Q: What does r2SCAN+U shifted to the HSE06 gap give for RaCr2P4O14 (space group P-1, triclinic)?
A: The refractive index at long wavelengths is 1.67, the electronic permittivity is 2.79, the refractive index at 589 nm is 1.69, the birefringence at long wavelengths is 0.031, the birefringence at 589 nm is 0.033 and the Abbe number is 54.

Q: What does r2SCAN+rVV10 shifted to the HSE06 gap give for Rb2TlBr5 (space group I4mm)?
A: The refractive index at long wavelengths is 1.90, the electronic permittivity is 3.59, the refractive index at 589 nm is 2.07, the birefringence at long wavelengths is 0.145, the birefringence at 589 nm is 0.248 and the onset of direct absorption at 1 per μm is 2.38 eV.

Q: What does r2SCAN shifted to the HSE06 gap give for NbPbRbO4 (space group P21/m, monoclinic)?
A: The refractive index at long wavelengths is 1.83, the electronic permittivity is 3.33, the refractive index at 589 nm is 1.87, the birefringence at long wavelengths is 0.069, the birefringence at 589 nm is 0.078 and the Abbe number is 28.

Task: estimate the r2SCAN shifted to the HSE06 gap result for Gd3BO3S3 (space group P-1, triclinic).
Answer: refractive index at long wavelengths 2.33, electronic permittivity 5.44, refractive index at 589 nm 2.45, birefringence at long wavelengths 0.057, birefringence at 589 nm 0.075 and onset of direct absorption at 1 per μm 2.90 eV

Q: What does r2SCAN+rVV10 shifted to the HSE06 gap give for RbTlCaBr6 (space group P-31c)?
A: The refractive index at long wavelengths is 1.86, the electronic permittivity is 3.46, the refractive index at 589 nm is 1.96, the birefringence at long wavelengths is 0.024, the birefringence at 589 nm is 0.041 and the Abbe number is 8.6.

Q: What does r2SCAN shifted to the HSE06 gap give for RhInMgO4 (space group P4122, tetragonal)?
A: The refractive index at long wavelengths is 2.07, the electronic permittivity is 4.29, the refractive index at 589 nm is 2.13, the birefringence at long wavelengths is 0.015, the birefringence at 589 nm is 0.019 and the Abbe number is 25.

Task: estimate the r2SCAN+rVV10 shifted to the HSE06 gap result for CuNa2Cs3As2 (space group P63/mmc, hexagonal).
Answer: refractive index at long wavelengths 2.57, electronic permittivity 6.59, refractive index at 589 nm 3.13, birefringence at long wavelengths 0.244, birefringence at 589 nm 0.882 and onset of direct absorption at 1 per μm 1.63 eV

Q: What does r2SCAN+U shifted to the HSE06 gap give for MnBiLiF6 (space group P-31c, trigonal)?
A: The refractive index at long wavelengths is 1.63, the electronic permittivity is 2.65, the refractive index at 589 nm is 1.65, the birefringence at long wavelengths is 0.007, the birefringence at 589 nm is 0.008 and the Abbe number is 39.

Q: What does r2SCAN+rVV10 shifted to the HSE06 gap give for NpCa2Cs2S6 (space group C2/m, monoclinic)?
A: The refractive index at long wavelengths is 2.28, the electronic permittivity is 5.19, the refractive index at 589 nm is 2.96, the birefringence at long wavelengths is 0.112, the birefringence at 589 nm is 0.619 and the onset of direct absorption at 1 per μm is 2.02 eV.

Q: What does r2SCAN+rVV10 shifted to the HSE06 gap give for EuBrCl (space group Pnma, orthorhombic)?
A: The refractive index at long wavelengths is 1.91, the electronic permittivity is 3.63, the refractive index at 589 nm is 1.95, the birefringence at long wavelengths is 0.012, the birefringence at 589 nm is 0.015 and the Abbe number is 27.

Task: estimate the r2SCAN shifted to the HSE06 gap result for PuBe2RbF8 (space group R32, rhombohedral).
Answer: refractive index at long wavelengths 1.42, electronic permittivity 2.01, refractive index at 589 nm 1.42, birefringence at long wavelengths 0.002, birefringence at 589 nm 0.001 and Abbe number 92

Task: estimate the r2SCAN+rVV10 shifted to the HSE06 gap result for BaAsSe2 (space group C2).
Answer: refractive index at long wavelengths 2.69, electronic permittivity 7.24, refractive index at 589 nm 3.23, birefringence at long wavelengths 0.598, birefringence at 589 nm 1.303 and onset of direct absorption at 1 per μm 2.00 eV

Task: estimate the r2SCAN shifted to the HSE06 gap result for Na5TlF8 (space group I-4).
Answer: refractive index at long wavelengths 1.48, electronic permittivity 2.19, refractive index at 589 nm 1.49, birefringence at long wavelengths 0.003, birefringence at 589 nm 0.003 and Abbe number 48

Q: What does r2SCAN shifted to the HSE06 gap give for Zn2RbSbH2 (space group Cmcm, orthorhombic)?
A: The refractive index at long wavelengths is 2.34, the electronic permittivity is 5.47, the refractive index at 589 nm is 2.53, the birefringence at long wavelengths is 0.209, the birefringence at 589 nm is 0.295 and the onset of direct absorption at 1 per μm is 3.05 eV.

Q: What does r2SCAN shifted to the HSE06 gap give for YCoH4 (space group Cmcm)?
A: The refractive index at long wavelengths is 2.91, the electronic permittivity is 8.44, the refractive index at 589 nm is 3.44, the birefringence at long wavelengths is 0.069, the birefringence at 589 nm is 0.363 and the onset of direct absorption at 1 per μm is 2.08 eV.

Task: estimate the r2SCAN shifted to the HSE06 gap result for stillwellite-type barium borophosphate.
Answer: refractive index at long wavelengths 1.65, electronic permittivity 2.72, refractive index at 589 nm 1.66, birefringence at long wavelengths 0.017, birefringence at 589 nm 0.018 and Abbe number 83

Task: estimate the r2SCAN+rVV10 shifted to the HSE06 gap result for Ca3Te2Se (space group Immm, orthorhombic).
Answer: refractive index at long wavelengths 2.38, electronic permittivity 5.67, refractive index at 589 nm 2.54, birefringence at long wavelengths 0.005, birefringence at 589 nm 0.006 and onset of direct absorption at 1 per μm 3.26 eV

Task: estimate the r2SCAN+U shifted to the HSE06 gap result for CoCdBaF6 (space group P-31c, trigonal).
Answer: refractive index at long wavelengths 1.49, electronic permittivity 2.23, refractive index at 589 nm 1.50, birefringence at long wavelengths 0.013, birefringence at 589 nm 0.014 and Abbe number 69

Q: What does r2SCAN shifted to the HSE06 gap give for BaNb2O6 (space group Pbam)?
A: The refractive index at long wavelengths is 2.15, the electronic permittivity is 4.63, the refractive index at 589 nm is 2.21, the birefringence at long wavelengths is 0.139, the birefringence at 589 nm is 0.170 and the Abbe number is 26.

Task: estimate the r2SCAN+rVV10 shifted to the HSE06 gap result for Zr2La2O5Te2 (space group I4/mmm, tetragonal).
Answer: refractive index at long wavelengths 2.49, electronic permittivity 6.19, refractive index at 589 nm 2.72, birefringence at long wavelengths 0.028, birefringence at 589 nm 0.093 and onset of direct absorption at 1 per μm 2.32 eV

Q: What does r2SCAN+U shifted to the HSE06 gap give for CeLa3O4Cl4 (space group Pmm2, orthorhombic)?
A: The refractive index at long wavelengths is 1.92, the electronic permittivity is 3.68, the refractive index at 589 nm is 1.94, the birefringence at long wavelengths is 0.029, the birefringence at 589 nm is 0.030 and the Abbe number is 51.

Q: What does r2SCAN shifted to the HSE06 gap give for Al2O3 (space group Cmc21)?
A: The refractive index at long wavelengths is 1.53, the electronic permittivity is 2.35, the refractive index at 589 nm is 1.54, the birefringence at long wavelengths is 0.015, the birefringence at 589 nm is 0.015 and the Abbe number is 68.
Experimentally, Al2O3 (R-3c) has an electronic permittivity of 3.1 (single crystal, 300 K). Experimentally, Al2O3 (corundum, R-3c) has a size of the birefringence of 0.008 (ruby and sapphire varieties). Experimentally, Al2O3 (phase not stated) has a refractive index of 1.76 (at 760 nm).

Task: estimate the r2SCAN shifted to the HSE06 gap + SOC result for MgTl6I2Br6 (space group Fm-3m, cubic).
Answer: refractive index at long wavelengths 2.17, electronic permittivity 4.70, refractive index at 589 nm 2.34, onset of direct absorption at 1 per μm 2.72 eV, calculated onset above band gap 0.15 eV and onset of direct absorption at 10 per μm 3.21 eV

Q: What does r2SCAN shifted to the HSE06 gap give for Ta3Pr2O8Se2 (space group Pnnm, orthorhombic)?
A: The refractive index at long wavelengths is 2.41, the electronic permittivity is 5.79, the refractive index at 589 nm is 2.56, the birefringence at long wavelengths is 0.215, the birefringence at 589 nm is 0.386 and the onset of direct absorption at 1 per μm is 2.36 eV.

Task: estimate the r2SCAN+U shifted to the HSE06 gap result for FeMgF5 (space group C2/c, monoclinic).
Answer: refractive index at long wavelengths 1.48, electronic permittivity 2.19, refractive index at 589 nm 1.50, birefringence at long wavelengths 0.041, birefringence at 589 nm 0.045 and Abbe number 44

Q: What does r2SCAN shifted to the HSE06 gap give for AuYGeS3 (space group Cmcm, orthorhombic)?
A: The refractive index at long wavelengths is 3.12, the electronic permittivity is 9.75, the refractive index at 589 nm is 3.88, the birefringence at long wavelengths is 0.265, the birefringence at 589 nm is 0.443 and the onset of direct absorption at 1 per μm is 2.05 eV.

Task: estimate the r2SCAN+rVV10 shifted to the HSE06 gap result for β-potassium ditelluride.
Answer: refractive index at long wavelengths 2.19, electronic permittivity 4.79, refractive index at 589 nm 2.48, birefringence at long wavelengths 0.567, birefringence at 589 nm 1.243 and onset of direct absorption at 1 per μm 1.49 eV

Task: estimate the r2SCAN+rVV10 shifted to the HSE06 gap result for ThLiCsS3 (space group Cmcm, orthorhombic).
Answer: refractive index at long wavelengths 2.15, electronic permittivity 4.61, refractive index at 589 nm 2.24, birefringence at long wavelengths 0.145, birefringence at 589 nm 0.176 and Abbe number 16

Task: estimate the r2SCAN+rVV10 shifted to the HSE06 gap result for BiTlGeS3 (space group P21/m, monoclinic).
Answer: refractive index at long wavelengths 3.39, electronic permittivity 11.5, refractive index at 589 nm 4.20, birefringence at long wavelengths 0.382, birefringence at 589 nm 0.742 and onset of direct absorption at 1 per μm 1.53 eV

Q: What does r2SCAN+U+rVV10 shifted to the HSE06 gap give for LiTlFe2Br8 (space group C2/m)?
A: The refractive index at long wavelengths is 1.99, the electronic permittivity is 3.97, the refractive index at 589 nm is 2.14, the birefringence at long wavelengths is 0.058, the birefringence at 589 nm is 0.062 and the Abbe number is 6.1.

Task: estimate the r2SCAN+rVV10 shifted to the HSE06 gap result for indium(III) selenide (space group R-3, rhombohedral).
Answer: refractive index at long wavelengths 3.16, electronic permittivity 10.0, refractive index at 589 nm 3.60, birefringence at long wavelengths 0.042, birefringence at 589 nm 0.044 and onset of direct absorption at 1 per μm 0.90 eV
Measurements on In2Se3 (phase not stated) find an electronic permittivity of 9.53.

Task: estimate the r2SCAN shifted to the HSE06 gap result for potassium hexanitroruthenate(II) (space group R-3, rhombohedral).
Answer: refractive index at long wavelengths 1.74, electronic permittivity 3.01, refractive index at 589 nm 1.80, birefringence at long wavelengths 0.012, birefringence at 589 nm 0.012 and Abbe number 16